Formula; Symmetry; Functional; Birefringence Δn at 589 nm for a photon energy below the direct gap; n at 589 nm (for ħω < direct E_g)
hexagonal InGaO3; -; r2SCAN+rVV10 with independent particles and HSE06's gap, at 589 nm; 0.016; 1.98
CuV2O6 (copper(II) metavanadate); P-1; r2SCAN+U with independent particles and r2SCAN+U's gap, at 589 nm; 0.361; 2.62